| formula | symmetry | method | result |
|---|---|---|---|
| Hf3Nb2C3N2 | I4/mmm | DFT-PBEsol | unit cell volume (20 atoms) 228.8 Å³ |
| trigonal Fe$_{7}$Ni$_{2}$ | P-3m1, No. 164 | SevenNet-l3i5 (machine-learned potential) | unit cell volume 103.8 Å³; number of atoms in the cell 9; volume per atom 11.54 Å³ |
| tetragonal MgTiZn$_{2}$ | P4/mmm, No. 123 | DFT-r2SCAN | unit cell volume 64.60 Å³; number of atoms in the cell 4 |
| trigonal SnPtS$_{2}$Se$_{2}$ | P-3m1, No. 164 | rev-vdW-DF2 | unit cell volume 134.4 Å³; number of atoms in the cell 6; volume per atom 22.40 Å³ |
| ThCo3 | R-3m | DFT-r2SCAN | unit cell volume (hexagonal axes) 544.0 Å³; number of atoms in the cell 36 |
| orthorhombic MgNiF$_{4}$ | Cmmm, No. 65 | r2SCAN+U | unit cell volume 132.1 Å³; number of atoms in the cell 12 |
| orthorhombic HfSnO$_{4}$ | Pmmm, No. 47 | r2SCAN+rVV10 | unit cell volume (Z = 2) 147.1 Å³ |
| tetragonal BeCdPb$_{2}$As$_{4}$ | I-42m, No. 121 | DFT-PBEsol | unit cell volume (16 atoms) 415.3 Å³; volume per atom 25.96 Å³ |
| orthorhombic Cr$_{4}$Ni | Fmmm, No. 69 | DFT-HSE06 | unit cell volume 219.0 Å³; number of formula units Z 4 |
| rock-salt calcium telluride | Fm-3m, No. 225 | r2SCAN+rVV10 | unit cell volume (Z = 4) 255.8 Å³ |
| rhombohedral Al$_{4}$P$_{3}$As | R3m, No. 160 | PET-MAD-S 1.6 (machine-learned potential) | unit cell volume (hexagonal axes) 506.4 Å³; number of formula units Z 3 |
| monoclinic BiSbTe$_{3}$ | Cm, No. 8 | DFT (LDA) | unit cell volume 636.1 Å³; number of atoms in the cell 20 |
| tetragonal MgZr$_{2}$Ga | P4/mmm, No. 123 | DFT-r2SCAN | unit cell volume (Z = 1) 79.82 Å³ |
| chalcopyrite CdSiAs2 | I-42d | DFT-PBE | unit cell volume (16 atoms) 396.6 Å³ |
| W2S3Se | Cm | PET-OMAD-S+D3(BJ) (machine-learned potential) | unit cell volume 204.7 Å³; number of atoms in the cell 12; volume per atom 17.06 Å³ |
| Na3CdSbO5 | P-1 | DFT-r2SCAN | unit cell volume 246.4 Å³; number of atoms in the cell 20 |
| trigonal HgZn$_{2}$S$_{2}$Te | P3m1, No. 156 | Stillinger-Weber (force field) | unit cell volume (6 atoms) 147.1 Å³ |
| rhombohedral InVCl$_{3}$ | R-3, No. 148 | r2SCAN+U+rVV10 | unit cell volume (hexagonal axes) 804.0 Å³; number of atoms in the cell 30 |
| Ca7GeRu16O48 | Cm | DFT-PBEsol | unit cell volume (Z = 2) 1771 Å³; volume per atom 12.30 Å³ |
| tetragonal ZrRhAl$_{5}$ | P4/mmm, No. 123 | DFT-PBEsol | unit cell volume 116.9 Å³; number of formula units Z 1 |
| trigonal HfNbMo$_{2}$N$_{4}$ | P3m1, No. 156 | DFT-PBEsol | unit cell volume (Z = 1) 82.86 Å³ |
| rhombohedral HgInAsTe | R3m, No. 160 | r2SCAN+rVV10 | unit cell volume (hexagonal axes) 374.9 Å³; number of formula units Z 3 |
| orthorhombic TiCrCo | Amm2, No. 38 | DFT-r2SCAN | unit cell volume 308.9 Å³; number of formula units Z 8; volume per atom 12.87 Å³ |
| tetragonal AgCuHgGeS$_{4}$ | I-4, No. 82 | DFT-r2SCAN | unit cell volume 342.8 Å³; number of formula units Z 2 |
| tetragonal BaMoN$_{2}$ | P4/nmm, No. 129 | DFT-HSE06 | unit cell volume (Z = 2) 131.5 Å³ |
| rhombohedral zinc metasilicate | R3c, No. 161 | MACE-MPA-0 (machine-learned potential) | unit cell volume (hexagonal axes, Z = 6) 261.9 Å³ |
| monoclinic Ga$_{2}$AlAs$_{3}$ | Cc, No. 9 | PBEsol+D3 | unit cell volume (24 atoms) 543.3 Å³ |
| cubic NaCaIr | F-43m, No. 216 | DFT-r2SCAN | unit cell volume 298.3 Å³; number of atoms in the cell 12; volume per atom 24.86 Å³ |
| tetragonal La$_{2}$CaAl | P4mm, No. 99 | DFT-HSE06 | unit cell volume 134.5 Å³; number of atoms in the cell 4 |
| hexagonal Fe$_{4}$SnC$_{2}$Se | P-6m2, No. 187 | DFT-PBEsol | unit cell volume 91.01 Å³; number of atoms in the cell 8 |
| tetragonal Li$_{2}$HgSiTe$_{4}$ | I-42m, No. 121 | DFT-r2SCAN | unit cell volume 489.6 Å³; number of formula units Z 2 |
| tetragonal LaNi$_{4}$Zn$_{2}$ | I4/mmm, No. 139 | DFT (LDA) | unit cell volume 187.8 Å³; number of atoms in the cell 14 |